Computed values

Within r2SCAN, a (100)-oriented CNbTa surface (C2/m, #12) (TaNb-terminated, with 2 C beneath) is found to have a mean tensile surface stress (τ_11 + τ_22)/2 of 2.5 N/m. Within r2SCAN, the (111) surface of ZrHg3 (Pm-3m) (ending in ZrHg3 over ZrHg3) is found to have a mean tensile surface stress (τ_11 + τ_22)/2 of 1.5 N/m. Within r2SCAN, a (103)-oriented Ca3Ga4 surface (Immm, #71) (Ca-terminated, with Ga beneath) is found to have a mean tensile surface stress (τ_11 + τ_22)/2 of 0.5 N/m. Within r2SCAN, a (021)-oriented beta-AlAu2 surface (AlAu2-terminated, with Au beneath) is found to have a mean tensile surface stress (τ_11 + τ_22)/2 of 0.9 N/m. Within r2SCAN, the (101) surface of PaC2 (I4/mmm) (ending in half a plane of Pa over C) is found to have a mean tensile surface stress (τ_11 + τ_22)/2 of -0.5 N/m. Within r2SCAN, a (010)-oriented IrMn2 surface (Cmcm, #63) (Mn-terminated, with Ir beneath) is found to have a mean tensile surface stress (τ_11 + τ_22)/2 of 2.3 N/m. Within r2SCAN, a (10-10)-oriented AlLa3S7Ti surface (P63, #173) (S-terminated, with S and La beneath) is found to have a mean tensile surface stress (τ_11 + τ_22)/2 of 1.0 N/m. a (001)-oriented CaGa2Pt surface (Cmcm, #63) (Ga-terminated, with CaPt beneath) was studied in r2SCAN, where its mean tensile surface stress (τ_11 + τ_22)/2 equals 0.6 N/m. a (10-17)-oriented Ca4MgSe5 surface (R-3m, #166) (terminated by a half layer of Mg, with Se beneath) was studied in r2SCAN+rVV10, where its mean tensile surface stress (τ_11 + τ_22)/2 equals 0.1 N/m. a (111)-oriented Fe3NPt surface (Pm-3m, #221) (terminated by a half layer of N, with Fe3Pt beneath) was studied in r2SCAN, where its mean tensile surface stress (τ_11 + τ_22)/2 equals 2.3 N/m. Within r2SCAN+rVV10, a (110)-oriented LiNO3·3H2O surface (Cmcm, #63) (terminated by a half layer of Li, with 2 O beneath) is found to have a mean tensile surface stress (τ_11 + τ_22)/2 of -0.2 N/m. Within r2SCAN, a (001)-oriented As2Mn2Sr surface (I4/mmm, #139) (terminated by a half layer of Sr, with As beneath) (remark: The ionisation energy lies outside the usual range, so it may be wrong) is found to have a mean tensile surface stress (τ_11 + τ_22)/2 of -0.3 N/m.